Calculations on GaInFeF₆ in C2 with r2SCAN+U yield an electron effective mass me* along the c direction of 0.42 mₑ, an electron effective mass along b of 0.59 mₑ and an effective electron mass in the a direction of 0.60 mₑ. Calculations on PuCuFrSe₃ in Cmcm with r2SCAN+rVV10 yield an effective electron mass in the a direction of 4.1 mₑ and an electron effective mass me* along the c direction of 16 mₑ. With r²SCAN, we obtain for HgSrO₂ in R-3m a powder SHG coefficient of 0.00 pm/V and a maximum second-order NLO coefficient d for co-polarized fundamental and SH waves of 0.00 pm/V. Calculations on Co on Zr's site in ZrS2 in R-3m (in the growth that favours it most) with r2SCAN+rVV10 with HSE06 band edges yield a defect formation energy at mid-gap of 1.90 eV. Calculations on Ga₅InP₅Sb in P3m1 (-1.2% (0001) biaxial strain) with GGA-PBEsol yield an E_strained − E_unstrained of 3.414 meV/atom and a direction-averaged in-plane stress σip (positive for tension) of -2.068 GPa. With r²SCAN, we obtain for MgSnN2 in I-42d (at 300 K) a κ_lat of 51 W/(m K), a phonon thermal conductivity of the isotopically pure crystal of 57 W/(m K), a lattice thermal conductivity at a grain size of 100 nm of 16 W/(m K), a thermal diffusivity due to phonons of 23 mm²/s, an isochoric volumetric heat capacity of 2.17 MJ/(m³ K) and a heat-capacity-weighted anharmonic phonon linewidth as a percentage of frequency of 0.34. With r2SCAN+U, we obtain for CaMnP2O7 in P21/c a largest on-site spin moment (sphere-integrated) of 4.29 μ_B, a splitting between spin-up and spin-down bands averaged over the top 1 eV of filled states of 0.004 eV, an average spin splitting within 1 eV above the conduction band minimum of 0.007 eV and an energy change from the most favourable altermagnetic order to the most favourable competing order of -0.1 meV per magnetic atom. Calculations on TaBiBa₂O₆ in C2/m (uniaxial strain ε = -3% along [010]) with r²SCAN yield an electron effective mass of 0.50 mₑ.